DFT results

amorphous 78ZrO2–22Ta2O5 (mol%); r²SCAN+rVV10 (remark: a learned potential made the glass); Cahill-Pohl minimum thermal conductivity at 300 K 0.94 W/(m K); Cahill-Pohl minimum thermal conductivity at high temperature 1.1 W/(m K); longitudinal speed of sound 5.04 km/s; transverse speed of sound 2.64 km/s